{"formula": "Ru2ZnSb", "sg": "Fm-3m", "xc": "r²SCAN", "shortest Ru–Sb distance [Å]": 2.68, "shortest Ru–Zn distance [Å]": 2.68}
{"formula": "Rb2CuBr4", "sg": "P4/mmm, No. 123", "xc": "r2SCAN+rVV10", "hole effective mass in the ab plane [m_e]": 2.1}
{"formula": "IrAg2Sn8", "sg": "P-1, No. 2", "case": "119Sn Mössbauer spectrum", "xc": "r²SCAN", "mean isomer shift δ with respect to CaSnO3 or SnO2 [mm/s]": 2.32}
{"formula": "MoWO6", "sg": "P4/n, No. 85", "xc": "PBEsol", "ΔH_f [eV atom⁻¹]": -2.08}